DFT results

monoclinic TiSn2TaS8 (P2/m, no. 10), 2D slab, 1 layer
functional: MACE-MPA-0 (machine-learned potential)
remark: doubtful: it includes the strain energy of another functional's geometry
ΔHf: -0.73 eV per atom

BaMg3Ga2 (C2/m)
functional: DFT-r2SCAN
imaginary part of the interband dielectric function at 0.5 eV: 56
imaginary part of the interband dielectric function at 0.75 eV: 34
imaginary part of the interband dielectric function at 1 eV: 29
imaginary part of the interband dielectric function at 1.25 eV: 24
imaginary part of the interband dielectric function at 1.5 eV: 22
imaginary part of the interband dielectric function at 2 eV: 21

orthorhombic LaMg2MnGaP4 (Pnma, no. 62)
functional: r2SCAN+rVV10
density: 3.51 g/cm^3
energy above the convex hull of competing phases: 93 meV/atom
E_coh per atom: 4.01 eV per atom

orthorhombic CdHgZn4Se2Te4 (C222, no. 21), 1 + 1 superlattice
functional: HISS
V/N: 25.6 Å³/atom

trigonal ZrSn3Se8 (P-3m1, no. 164), +1.12% shear strain between [11-20] and [0001]
functional: HSE06+D3
calculated energy gap: 0.93 eV

film of tetragonal barium orthostannate (001) on monoclinic V2Se9 (110)
functional: r2SCAN+rVV10 with HSE06 band edges
valence band offset ΔEv (positive if lower in V2Se9): -0.44 eV
conduction band offset ΔEc (positive if lower in V2Se9): 2.45 eV

SrBiSbSnO6 (R3)
functional: DFT-r2SCAN
remark: doubtful: the cell and its end members may not have kept one structure
mixing energy relative to SrBi2SnO6 and SrSb2SnO6 in the R3 structure: 39.13 meV/atom

Sc3Pd2In3 (P-62m)
functional: DFT-r2SCAN
shear modulus of elasticity: 42.4 GPa
Young's modulus E: 110 GPa
Poisson's ratio: 0.30
density: 7.08 g/cm^3
bulk modulus (K): 91.8 GPa
universal anisotropy factor AU: 0.18

monoclinic AsSe2 (C2/m, no. 12), negative charge carriers (e⁻)
functional: r2SCAN with spin–orbit coupling
remark: The undoped crystal's own electrons and holes change the coefficient by 10 μV/K or more up to 10¹⁹ per cm³ at 900 K, and the second set's often at heavier doping and lower temperature too. Those values hang on the gap, and on giving electrons and holes the same relaxation time. r2SCAN usually makes a gap too narrow. HSE06 gives these bands a gap of 1.06 eV
highest power factor normalised by the relaxation time at room temperature: 19 ×10¹⁰ W/(m K² s)
highest power factor normalised by the relaxation time at 600 K: 46 ×10¹⁰ W/(m K² s)
highest power factor normalised by the relaxation time at 900 K: 67 ×10¹⁰ W/(m K² s)

orthorhombic Y3Ni4 (Cmcm, no. 63)
functional: DFT-r2SCAN
V/N: 18.1 Å³/atom

orthorhombic Sc6Ni5Pt (Cmmm, no. 65)
functional: DFT-r2SCAN
D(EF) with spin-orbit interaction: 0.64 per eV per atom
E_coh with spin-orbit coupling: 4.94 eV per atom

cubic NiTh6Cl15 (Im-3m, no. 229)
functional: r2SCAN+rVV10
Ni–Th nearest-neighbor distance: 2.75 Å
Th–Cl nearest-neighbor distance: 2.79 Å

amorphous Si42C42N16 (at.%, 2.716 g/cm3)
functional: r2SCAN+rVV10
remark: a learned potential made the glass
harmonic cV at 500 K: 1.03 J/(g K)
harmonic cV at 600 K: 1.10 J/(g K)

orthorhombic RuCuZn4 (Cmmm, no. 65)
functional: DFT-r2SCAN
reflectance at a wavelength of 450 nm: 43 %
reflectance at a wavelength of 550 nm: 47 %
reflectance at a wavelength of 633 nm: 51 %
reflectance at a wavelength of 650 nm: 51 %

orthorhombic SrCaAl2 (Amm2, no. 38)
functional: DFT-r2SCAN
K0: 32 GPa

monoclinic Cs2HgBiH (P2_1/m, no. 11)
functional: r2SCAN+rVV10
calculated energy gap: 0.81 eV

monoclinic Y6CN2 (C2/m, no. 12), (10-1) surface plane
functional: DFT-r2SCAN
γ_surf: 1.10 J/m²

trigonal W2Mo2SSe7 (P3m1, no. 156)
functional: r2SCAN+rVV10
V/N: 20.3 Å³/atom

triclinic C15H15NO6S (P-1, no. 2)
functional: r2SCAN+rVV10
magnitude of CQ(S): 14.9 MHz
highest pure quadrupole resonance frequency of sulfur: 7.50 MHz

film of cubic potassium hexachloropalladate(IV) (111) on hexagonal molybdenum diselenide (0001)
functional: r2SCAN+rVV10 with HSE06 band edges
valence band offset ΔEv (positive if lower in MoSe2): -1.62 eV
conduction band offset ΔEc (positive if lower in MoSe2): -0.885 eV

MgN2Cl2 (C2/m)
functional: r2SCAN+rVV10
electron effective mass along the b axis: 1.6 m₀
me*[100]: 1.9 m₀

trigonal Ca3Sb2 (P-3m1, no. 164)
functional: r2SCAN+rVV10
E_hull: 31 meV/atom
E_coh per atom: 3.63 eV per atom
density: 3.62 g/cm^3
E_form (SOC): -1.187 eV per atom
measured: formation enthalpy = -728 kJ/mol, or -1.51 eV/atom (La2O3 type (D5_2), 298 K)

rhombohedral VS2 (R-3m, no. 166)
functional: r2SCAN+rVV10
E_exf per unit area: 21.4 meV/Å^2
E_exf per atom: 65 meV/atom
exfoliation energy from a more stable stacking: 23.8 meV/Å^2
monolayer ionization potential: 5.72 eV

tetragonal Ba2Ag3AuZn4 (P-4m2, no. 115)
functional: DFT-r2SCAN
average net Bader charge per Ba atom: 1.28 e
average net Bader charge per Ag atom: -0.60 e
average net Bader charge per Au atom: -0.92 e
average net Bader charge per Zn atom: 0.04 e